DFT results

Cs2KZrOBr5 (I4mm) by SevenNet-l3i5 (machine-learned potential) -> cell volume V 740.6 Å³, number of atoms in the cell 20
K2PdO2 (Immm) by DFT-r2SCAN -> cell volume V 161.5 Å³, number of formula units Z 2